Computed values

formula & space group & functional & result \\
\hline
Ca2Pd4SiGeBi2 & Amm2, orthorhombic & r²SCAN & volume of the unit cell 429.1 Å³; number of atoms in the cell 20; volume per atom 21.46 Å³ \\
Cu4NiIr & P4/mmm, tetragonal & r²SCAN & volume of the unit cell (6 atoms) 71.04 Å³; volume per atom 11.84 Å³ \\
Ni2LaMgP2 & P-3m1, trigonal & OFR2 & volume of the unit cell (Z = 1) 94.61 Å³; volume per atom 15.77 Å³ \\
InAg8Au2Sb & C2/m, monoclinic & GGA-PBEsol & volume of the unit cell 424.2 Å³; number of formula units Z 2 \\
Rb4Cs2OTe2 & C2/m, monoclinic & GGA-PBEsol & volume of the unit cell (Z = 2) 677.0 Å³ \\
SnAuNa & Pnma, orthorhombic & r²SCAN & volume of the unit cell 280.0 Å³; number of formula units Z 4; volume per atom 23.33 Å³ \\
zircon-type ScAsO4 & - & r2SCAN+rVV10 & volume of the unit cell 274.6 Å³; number of atoms in the cell 24 \\
ZnPbSeTe & R3m, rhombohedral & BEEF-vdW & volume of the unit cell (hexagonal axes) 850.2 Å³; number of atoms in the cell 24; volume per atom 35.42 Å³ \\
GaInSb2 & Cm, monoclinic & GGA-PBEsol & volume of the unit cell 198.3 Å³; number of formula units Z 2 \\
Zn4S3Se & P3m1, trigonal & PET-OMat-S (machine-learned potential) & volume of the unit cell 168.3 Å³; number of formula units Z 1 \\
Cr2AlGaS6 & Cm & rVV10 & volume of the unit cell 394.2 Å³; number of atoms in the cell 20 \\
TaSiO4 & Pmma, orthorhombic & r²SCAN & volume of the unit cell 150.6 Å³; number of formula units Z 2 \\
Al2Au14Ni43 & P-3, trigonal & r²SCAN & volume of the unit cell (59 atoms) 732.8 Å³ \\
SnHgAu2S3Te & Cm, monoclinic & PET-MAD-S 1.6 (machine-learned potential) & volume of the unit cell (Z = 2) 428.9 Å³ \\
α′-Ag3In & Pm-3m & PET-MAD-S 1.6 (machine-learned potential) & volume of the unit cell (Z = 1) 73.76 Å³; volume per atom 18.44 Å³ \\
TiO2 & Pnma, orthorhombic & PET-OMAD-S (machine-learned potential) & volume of the unit cell (12 atoms) 198.0 Å³ \\
GaAl3N4 & Pm, monoclinic & PET-OMAD-S (machine-learned potential) & volume of the unit cell 85.58 Å³; number of formula units Z 1 \\
TiZrHf2Se8 & I-4, tetragonal & PBE+U & volume of the unit cell 584.5 Å³; number of formula units Z 2 \\
AgW2 & P-3m1, trigonal & LDA & volume of the unit cell (3 atoms) 46.96 Å³ \\
3R-CoAgO2 & - & r2SCAN+U & volume of the unit cell (hexagonal axes, 12 atoms) 130.8 Å³ \\
InCuBiSe4 & P63/mmc, hexagonal & r2SCAN+rVV10 & volume of the unit cell 698.6 Å³; number of atoms in the cell 28 \\
CuSe3Br & Pmna, orthorhombic & r2SCAN+D3 & volume of the unit cell 499.4 Å³; number of atoms in the cell 20 \\
In2CoSr2O6 & C2/m, monoclinic & GGA-PBEsol & volume of the unit cell (Z = 2) 328.6 Å³ \\
Au3Sr2Ge & R-3m, rhombohedral & MACE-MPA-0 (machine-learned potential) & volume of the unit cell (hexagonal axes, 18 atoms) 421.6 Å³ \\